First-principles data

Task: estimate the r2SCAN result for UMoB₄ [Cmmm, #65].
Answer: plasma energy 1.79 eV, rms band velocity at the Fermi level 1.77 ×10⁵ m/s, resistivity–mean free path product (ρλ) 29.1 ×10⁻¹⁶ Ω m², lowest plasma frequency ω_p 1.66 eV, max. plasma freq. 1.91 eV and best-axis ρλ 24.9 ×10⁻¹⁶ Ω m²

Q: What does HSE06 give for an iridium-for-niobium substitution (Ir(Nb)) in wolframite-type InNbO₄ (substitution level 1/4)?
A: The a is 4.822 Å, the unit-cell parameter b is 5.772 Å, the c is 5.150 Å, the ⟨d_NN⟩ (dopant site, 6-fold coordination) is 1.962 Å and the ΔV/V (per-atom volumes) is -0.585 %.

Q: What does r²SCAN shifted to the HSE06 gap give for SrMgHgF6 [P-31c]?
A: The photon energy hν at the 1 per micron onset of direct absorption is 5.91 eV, the calculated absorption threshold measured from the band-gap energy is 0.75 eV, the photon energy hν at the 10 per micron onset of direct absorption is 6.77 eV, the direct optical absorption coefficient α at λ = 589 nm is 0.00 per μm and the η_max of an ideal 0.5 μm thick solar cell (direct transitions only) is 0.0 %.

Q: What does r²SCAN + SOC give for CrB-type SrGe (remark: The undoped crystal's own electrons and holes change the coefficient by 10 μV/K or more up to 10²¹ per cm³ at 300 K, up to 10²¹ at 600 K and up to 10²¹ at 900 K, and the second set's often at heavier doping and lower temperature too. Those values, of which some even have their sign reversed, hang on the overlap, and on giving electrons and holes the same relaxation time. r2SCAN can close a real gap)?
A: The intrinsic S_cc(300 K) is -3 μV/K, the intrinsic S_cc(600 K) is -11 μV/K and the intrinsic S_cc(900 K) is -23 μV/K.

Q: What does r²SCAN shifted to the HSE06 gap give for Ca2NbWN5 [Cmc21]?
A: The a-axis refractive index at 589 nm is 2.98, the n (E ∥ b, λ = 589 nm) is 2.88 and the refractive index along the c axis at 589 nm is 2.58.

Q: What does SCAN give for PbGeSiN₄ [Imma, #74] (remark: doubtful: it includes the strain energy of another functional's geometry)?
A: The E_form is 0.25 eV atom⁻¹.

Q: What does a calculation of effective masses (r²SCAN on HSE06's structure, without spin-orbit coupling) give for pyrite-type MgTe2 [Pa-3]?
A: The absolute CBM offset between spin channels is 0.00 eV, the interband spacing to the next-higher band at the electron band edge is 1.34 eV, the closest approach in energy of the top valence band to the next lower band around the VBM is 0.00 eV, the m_h* along the lightest direction is 0.58 mₑ, the effective hole mass m_h* along the direction of largest mass is 0.58 mₑ and the energy separation between the VBM and the opposite-spin valence band edge is 0.00 eV.

Q: What does r2SCAN give for La₃Ga₄Ge₄ [Immm, #71]?
A: The real part of the dielectric constant at a wavelength of 633 nm is -6.7 and the ε″(633 nm) is 20.

Q: What does r2SCAN give for Mg₂AgB₂ [R-3m, #166]?
A: The elastic shear modulus is 62 GPa and the modulus of elasticity is 153 GPa.

Q: What does r²SCAN+rVV10 give for CsBeCrSe3 [Cmcm] (at 600 K)?
A: The median group velocity of heat-carrying phonons along the direction of lowest thermal conductivity is 1.6 km/s and the median heat-carrier lifetime in the least thermally conductive direction is 9.5 ps.

Task: estimate the r2SCAN result for Cs₂NaGaCl₆ [Fm-3m, #225].
Answer: E_form -1.91 eV atom⁻¹

Q: What does r2SCAN give for Ba8In3 [P-1]?
A: The density of states at the Fermi level is 0.39 per eV per atom.